FeNdSi$_3$ [I4mm] by PBEsol -> lowest zone-center optical phonon frequency (negative if imaginary) 137.2 cm⁻¹
Ti$_4$Sn$_3$SrO$_{12}$ [Amm2] by MVS -> calculated band gap E$_g$ 1.21 eV
Mo$_3$RbS$_3$ [P6$_3$/m] by r²SCAN -> average volume per atom 22.7 Å³/atom
Ag$_2$Ba$_2$Br [R$\bar{3}$m] by r2SCAN+rVV10 -> Ba 5p electron count per atom (filled states) 6.0, occupied Ba 5p band centre relative to E$_F$ -14.75 eV, Ag 4d electron count per atom (filled states) 9.9, occupied Ag 4d band centre relative to E$_F$ -5.10 eV, Br 4p electron count per atom (filled states) 5.8, occupied Br 4p band centre relative to E$_F$ -5.75 eV
ZnBeSe2 [P-4m2] by r²SCAN -> rms thermal displacement of Zn atoms parallel to c at 298 K 0.097 angstrom, root-mean-square displacement of zinc perpendicular to the c axis at 298 K 0.101 angstrom, rms thermal displacement of Be atoms parallel to c at 298 K 0.100 angstrom, root-mean-square displacement of beryllium perpendicular to the c axis at 298 K 0.101 angstrom, rms thermal displacement of Se atoms parallel to c at 298 K 0.084 angstrom, root-mean-square displacement of selenium perpendicular to the c axis at 298 K 0.085 angstrom
amorphous Ge30S48Se22 by r2SCAN with HSE06's shift (remark: a learned potential made the glass) -> index of refraction (n) for 1550 nm light 2.164
Pt$_6$NbMg [P4/mmm] by r²SCAN -> Nb 4d projected DOS at the Fermi level (states/eV per Nb atom) 0.27, Pt 5d projected DOS at the Fermi level (states/eV per Pt atom) 0.54
Ti$_3$HfO$_8$ [P$\bar{1}$], missing O atom, 2i Wyckoff site with reduced coordinates (0.42, 0.63, 0.65) by r2SCAN with HSE06 band edges (remark: further charges may be stable) -> zero-phonon line energy E$_{ZPL}$ for capture of a hole by the defect with charge +1 3.16 eV, Franck–Condon relaxation energy on hole trapping by the +1 charge state 0.40 eV, mean phonon energy ħω for hole capture at q = +1 72 meV, lower bound on the Huang–Rhys factor S for hole capture in charge state +1 5.5, classical barrier for nonradiative hole capture in charge state +1 4.75 eV, peak photon energy emitted if hole capture by the +1 charge state is radiative 2.76 eV